DFT results

When Al3Ca2Ni (R-3m, #166) is calculated with r2SCAN, the mean Bader basin volume (Ca) is 13.9 Å³, the mean Bader basin volume (Ni) is 23.2 Å³ and the mean Bader basin volume (Al) is 21.7 Å³. When Cu3TiZn4 (P4/mmm, #123) is calculated with r2SCAN, the mean Bader basin volume (Ti) is 10.8 Å³, the mean Bader basin volume (Cu) is 13.5 Å³ and the mean Bader basin volume (Zn) is 13.7 Å³. We ran r2SCAN on Fe3Ni3B2 (P21) and found that its mean Bader basin volume (Fe) is 9.9 Å³, its mean Bader basin volume (Ni) is 10.6 Å³ and its mean Bader basin volume (B) is 7.8 Å³. We ran r2SCAN on MgO21P6Ta2 (P2_1/c, #14) and found that its mean Bader basin volume (Mg) is 4.6 Å³, its mean Bader basin volume (Ta) is 8.9 Å³, its mean Bader basin volume (P) is 2.8 Å³ and its mean Bader basin volume (O) is 16.6 Å³. We ran r2SCAN+rVV10 on C6H12N2O4 (P2_1, #4) and found that its mean Bader basin volume (C) is 6.6 Å³, its mean Bader basin volume (H) is 4.7 Å³, its mean Bader basin volume (O) is 17.3 Å³ and its mean Bader basin volume (N) is 12.7 Å³. We ran r2SCAN+U on FeO6Ru2 (P4_2/mnm, #136) and found that its mean Bader basin volume (Fe) is 7.6 Å³, its mean Bader basin volume (Ru) is 10.2 Å³ and its mean Bader basin volume (O) is 11.1 Å³. When Li4MnO6Ta (C2, #5) is calculated with r2SCAN+U, the mean Bader basin volume (Li) is 3.0 Å³, the mean Bader basin volume (Mn) is 7.6 Å³, the mean Bader basin volume (Ta) is 8.8 Å³ and the mean Bader basin volume (O) is 13.7 Å³. When Rh2CrGa (P4/mmm) is calculated with r2SCAN, the mean Bader basin volume (Rh) is 16.8 Å³, the mean Bader basin volume (Cr) is 9.9 Å³ and the mean Bader basin volume (Ga) is 11.3 Å³. When BiCoO8Pa2 (I-4, #82) is calculated with r2SCAN+U, the mean Bader basin volume (Bi) is 16.3 Å³, the mean Bader basin volume (Co) is 9.0 Å³, the mean Bader basin volume (Pa) is 15.0 Å³ and the mean Bader basin volume (O) is 12.7 Å³. We ran r2SCAN on HfMgSc6 (P4/mmm, #123) and found that its mean Bader basin volume (Sc) is 19.7 Å³, its mean Bader basin volume (Mg) is 28.9 Å³ and its mean Bader basin volume (Hf) is 47.1 Å³. When BSiW4 (P4/mcc, #124) is calculated with r2SCAN, the mean Bader basin volume (W) is 14.6 Å³, the mean Bader basin volume (Si) is 12.4 Å³ and the mean Bader basin volume (B) is 9.1 Å³. We ran r2SCAN+rVV10 on Ba6TeSe2S3 (C2/m) and found that its mean Bader basin volume (Ba) is 28.4 Å³, its mean Bader basin volume (Te) is 50.9 Å³, its mean Bader basin volume (Se) is 43.7 Å³ and its mean Bader basin volume (S) is 38.8 Å³.